Calculated properties

Mo2S3 (space group P21/m) / B3LYP / conventional cell volume (Z = 2): 174.4 Å³
VNi8 (space group I4/mmm) / DFT (r2SCAN) / cell volume V: 191.4 Å³ / number of atoms in the cell: 18